- cubic CaRuPdIn (F-43m): r2SCAN meta-GGA unit-cell volume (16 atoms) 289.5 Å³